| Crystal | Space group | System | Theory | Result |
|---|---|---|---|---|
| SrY2S2F4 | I4mm | - | optB86b-vdW | computed energy gap 1.0 eV |
| Mn6IrPt | P-6m2 | +1.5% biaxial strain in the (0001) plane, other dimensions held | PBE | total DOS at the Fermi energy 0.792 states/eV per atom; E_strained − E_unstrained 10.32 meV/atom; avg. in-plane stress (+ = tension) 8.952 GPa |